DFT results

Formula; Method; Zero-phonon line [eV]; Huang–Rhys parameter S; Radiative decay lifetime [ns]
ClV⁺ center in 3C-SiC under (+0.5, −0.5, +0.5)% strain; r2SCAN; 1.103; 3.53; 54.2